DFT results

When FeBO3 (R-3c) is measured, the ordered moment is 4.7 μB (for Fe, 77 K) and the saturation magnetisation is 0.0115 T (300 K). r²SCAN+U predicts that calcite-type FeBO3 has a maximum local magnetic moment of 4.05 μ_B, a magnetization of 0.00 T and an energy advantage of parallel spin alignment over the best alternative arrangement of -111 meV per magnetic atom.
r²SCAN+U+rVV10 predicts that BiTiO3 (bismuth titanium oxide) (Pnma) has a maximum local magnetic moment of 0.68 μ_B, a magnetization of 0.00 T and an energy advantage of parallel spin alignment over the best alternative arrangement of -3 meV per magnetic atom.
r²SCAN+rVV10 predicts that V4Sb5 (vanadium antimonide) (Pmma) has a maximum local magnetic moment of 2.15 μ_B, a magnetization of 0.00 T, a spin polarization ratio at the Fermi energy (absolute value) of 0.00 % and an energy advantage of parallel spin alignment over the best alternative arrangement of -193.3 meV per magnetic atom.
r²SCAN gives Na3Nb4O12 (P1) a maximum local magnetic moment of 0.64 μ_B, a magnetization of 0.00 T and an energy advantage of parallel spin alignment over the best alternative arrangement of -4 meV per magnetic atom.